Calculated properties

PBEsol gives Rb6ZnTl6Ge6 [R-3] a net magnetization of 0.00 μB per atom. HSE06 predicts that scandium-site chromium (Cr_Sc) in ScTiSbO6 [P-31c] has a (3+/2+) charge transition level above the VBM of 0.28 eV, a (3+/2+) charge transition level below the CBM of 4.16 eV, a (2+/+) charge transition level above the VBM of 0.44 eV, a (2+/+) charge transition level below the CBM of 4.00 eV, a (+/0) charge transition level above the VBM of 0.90 eV and a (+/0) charge transition level below the CBM of 3.54 eV. r²SCAN+DMFT at 600 K with a fixed double counting, paramagnetic gives calcium copper ruthenate [Im-3] (double counting: fixed, kelvin: 600) an Eg (DMFT, paramagnetic) of 0.0 eV. r²SCAN+rVV10 predicts that Cu(111) (Fm-3m) deposited on SnSb2Te4(0001) (R-3m) (remark: this method failed a lab check: work of separation) has a separation work of 1.14 J m-2. Boltzmann equation in r²SCAN predicts that SrGa2Te4 [I-4] has a Wigner coherence term as a fraction of the total lattice thermal conductivity at 300 K (r2SCAN, Boltzmann transport) of 11.82 %, a lattice thermal conductivity anisotropy ratio κ_max/κ_min at 300 K (BTE, r2SCAN) of 2.04, a lowest directional κL at 300 K (r2SCAN, phonon BTE) of 0.43 W m⁻¹ K⁻¹, a mean phonon Γ/ω at 300 K (r2SCAN BTE) of 2.96 %, an average lattice thermal conductivity at 300 K from the Boltzmann transport equation with r2SCAN of 0.73 W m⁻¹ K⁻¹ and an average lattice thermal conductivity at 300 K for a grain size of 20 nm (r2SCAN) of 0.449 W m⁻¹ K⁻¹. r²SCAN predicts that Ni15IrGe4 [P4/mmm] has a theoretical energy gap of 0.00 eV. r²SCAN gives Y2Pt4In3Si [P-4m2] a V/N of 20.5 A^3/atom. r²SCAN gives Ba6Fe25S27 [P-4m2] a 5p-projected electron count per Ba site in the occupied bands of 6.0, a band center ε_5p − E_VBM of occupied Ba states of -13.97 eV, a 3d-projected electron count per Fe site in the occupied bands of 6.6, a band center ε_3d − E_VBM of occupied Fe states of -3.20 eV, a 3p-projected electron count per S site in the occupied bands of 5.0 and a band center ε_3p − E_VBM of occupied S states of -4.55 eV.